Computed values

## zinc-blende SiGe
GFN1-xTB (tight binding) results
cell volume V (8 atoms): 185.1 Å³

## Pt2ZnSn4 (R-3m)
OFR2 results
cell volume V (hexagonal axes, 21 atoms): 449.9 Å³

## orthorhombic Ca3MgH2 (No. 63)
r2SCAN results
cell volume V: 580.3 Å³
number of atoms in the cell: 24

## rhombohedral InGa2Al2As5 (No. 160)
PBEsol results
cell volume V (hexagonal axes, 30 atoms): 715.3 Å³